r2SCAN+rVV10 run on BaPdBi (space group P-6m2) finished: E_f = -0.84 eV/atom
r2SCAN run on Nb2RuAu (space group P4/mmm) finished: modulus of elasticity in shear = 96.5 GPa, E = 253 GPa, Poisson's ratio = 0.31, crystallographic density D_x = 12.3 g cm⁻³, hydrostatic bulk modulus = 226 GPa, universal elastic anisotropy index = 1.3